Computed values

r2SCAN+U run on Ba₄Mn₃ScO₁₂ (space group R-3m, #166) finished: √⟨u²⟩ per Cartesian component for Ba at 0 K = 0.037 Å, √⟨u²⟩ per Cartesian component for Mn at 0 K = 0.036 Å, √⟨u²⟩ per Cartesian component for Sc at 0 K = 0.042 Å, √⟨u²⟩ per Cartesian component for O at 0 K = 0.058 Å
r²SCAN run on Ca2N2F (space group C2/c) finished: √⟨u²⟩ per Cartesian component for Ca at 0 K = 0.048 Å, √⟨u²⟩ per Cartesian component for N at 0 K = 0.059 Å, √⟨u²⟩ per Cartesian component for F at 0 K = 0.067 Å
r²SCAN run on Nd₃CuGeS₇ (space group P6₃, #173) finished: √⟨u²⟩ per Cartesian component for Nd at 0 K = 0.036 Å, √⟨u²⟩ per Cartesian component for Cu at 0 K = 0.049 Å, √⟨u²⟩ per Cartesian component for Ge at 0 K = 0.040 Å, √⟨u²⟩ per Cartesian component for S at 0 K = 0.051 Å
r²SCAN run on Bi₂In₄S₉ (space group P-3c1, #165) finished: √⟨u²⟩ per Cartesian component for Bi at 0 K = 0.037 Å, √⟨u²⟩ per Cartesian component for In at 0 K = 0.042 Å, √⟨u²⟩ per Cartesian component for S at 0 K = 0.054 Å
r²SCAN run on SrNiIn₄ (space group Cmcm, #63) finished: √⟨u²⟩ per Cartesian component for Sr at 0 K = 0.044 Å, √⟨u²⟩ per Cartesian component for Ni at 0 K = 0.046 Å, √⟨u²⟩ per Cartesian component for In at 0 K = 0.043 Å
r²SCAN run on Y2O(CN2)2 (space group C2/c) finished: √⟨u²⟩ per Cartesian component for Y at 0 K = 0.036 Å, √⟨u²⟩ per Cartesian component for C at 0 K = 0.055 Å, √⟨u²⟩ per Cartesian component for O at 0 K = 0.054 Å, √⟨u²⟩ per Cartesian component for N at 0 K = 0.060 Å